With r²SCAN+rVV10, we obtain for Ir (111) deposited on anti-anatase-type Mo2N (101) (remark: this method failed its lab check) an ideal work of separation of 4.01 J/m2, an effective work of adhesion min(W_sep, 2γ_metal) of 4.01 J/m2 and a Young's contact angle of 68 deg.
Calculations on double-layer Au2S with r²SCAN+rVV10 (remark: this method failed a lab check: work of separation) yield a W_sep of 0.360 J/m2.
With r²SCAN+rVV10, we obtain for cubic ZrO2 (110)/OsP2 (010) an ideal work of separation of 1.40 J/m2, a shortest nearest-neighbor distance across the interface of 1.59 angstrom and an interface dipole Δ of -2.41 eV.
Calculations on Mo (110)/SrMg2Sb2 (0001) with r²SCAN+rVV10 (remark: this method failed a lab check: work of separation) yield an ideal work of separation of 1.83 J/m2.
Calculations on VIr3 (100)/SrTiO3 (110), coincidence cell 3 with r²SCAN+rVV10 (remark: this method failed a lab check: work of separation) yield an ideal work of separation of 2.08 J/m2.
With r²SCAN+rVV10, we obtain for P-6m2 LiPd(0001) on C2/m CoGe(100) an ideal work of separation of 2.76 J/m2, a shortest nearest-neighbor distance across the interface of 2.47 angstrom and a ΔΦ (LiPd relative to CoGe) of 0.53 eV.
With r²SCAN+rVV10, we obtain for Sr4As2O (110)/KHoS2 (0001) an ideal work of separation of 0.83 J/m2, a shortest nearest-neighbor distance across the interface of 2.70 angstrom and an interface dipole Δ of 1.54 eV.
Calculations on Pmmn Cu3Al(100) on I41/a BaAu2O4(110) with r²SCAN+rVV10 (remark: this method failed a lab check: work of separation) yield an ideal work of separation of 3.27 J/m2.